Simulation summary

We ran DFT (PBEsol) on orthorhombic W2SiC (space group Imm2, no. 44) and found that its unit-cell volume is 100.4 Å³, its number of atoms in the cell is 8 and its volume per atom is 12.55 Å³.
When rhombohedral In2GaAl2P5 (space group R3m, no. 160) is calculated with SevenNet-l3i5 (machine-learned potential), the unit-cell volume (hexagonal axes) is 687.0 Å³ and the number of formula units Z is 3.
When tetragonal STO is calculated with optB88-vdW, the unit-cell volume is 243.2 Å³ and the number of formula units Z is 4.
We ran DFT (PBEsol) on orthorhombic CaPtH4 (space group Immm, no. 71) and found that its unit-cell volume is 124.7 Å³ and its number of formula units Z is 2.
When monoclinic Zr3CN2 (space group C2/m, no. 12) is calculated with DFT (PBE), the unit-cell volume (Z = 2) is 149.6 Å³.
We ran PET-MAD-S 1.6 (machine-learned potential) on Ga2PSb (space group Pmc21) and found that its unit-cell volume (8 atoms) is 194.0 Å³ and its volume per atom is 24.25 Å³.
We ran DFT (r2SCAN) on orthorhombic Ti2BC (space group Cmcm, no. 63) and found that its unit-cell volume (Z = 4) is 168.3 Å³.
We ran SOGGA11 on rhombohedral Ca2BiBr (space group R-3m, no. 166) and found that its unit-cell volume (hexagonal axes, 12 atoms) is 448.9 Å³.
When tetragonal Ru4HfTaSi4 (space group P4/mmm, no. 123) is calculated with DFT (r2SCAN), the unit-cell volume is 150.6 Å³ and the number of atoms in the cell is 10.
When cubic TiRhPdGa (space group F-43m, no. 216) is calculated with DFT (LDA), the unit-cell volume is 222.9 Å³, the number of formula units Z is 4 and the volume per atom is 13.93 Å³.
We ran HSEsol on tetragonal NaAg7Mg16Al8Te32 (space group I-42m, no. 121) and found that its unit-cell volume (128 atoms) is 4054 Å³.
When A15 Zr3Au (space group Pm-3n, no. 223) is calculated with DFT (PBEsol), the unit-cell volume (8 atoms) is 161.7 Å³ and the volume per atom is 20.21 Å³.
We ran SevenNet-0 (machine-learned potential) on chromium vanadate-III and found that its unit-cell volume is 295.3 Å³ and its number of formula units Z is 4.
We ran DFT (r2SCAN) on tetragonal Hf4Mo4N3 (space group P4/mmm, no. 123) and found that its unit-cell volume (Z = 1) is 154.4 Å³ and its volume per atom is 14.04 Å³.
When orthorhombic KCs3I4 (space group Cmmm, no. 65) is calculated with DFT (r2SCAN), the unit-cell volume is 888.8 Å³, the number of atoms in the cell is 16 and the volume per atom is 55.55 Å³.
We ran DFT (r2SCAN) on tetragonal RuIr2Co (space group P4/mmm, no. 123) (remark: doubtful) and found that its unit-cell volume is 53.08 Å³ and its number of atoms in the cell is 4.